W2Mo2C3 [#194] | DFT-PBEsol | total magnetic moment per atom: 0.0 μ_B/atom
Sr2Ti2O5 [#12] | r2SCAN+U | total magnetic moment per atom: 0.0 μ_B/atom